First-principles data

## FeCl2F6 (R-3)
r²SCAN+D3(BJ) results
unit cell volume (hexagonal axes, Z = 3): 397.5 Å³

## 1T-platinum(IV) selenide (P-3m1)
r²SCAN+rVV10 results
unit cell volume: 63.48 Å³
number of atoms in the cell: 3
volume per atom: 21.16 Å³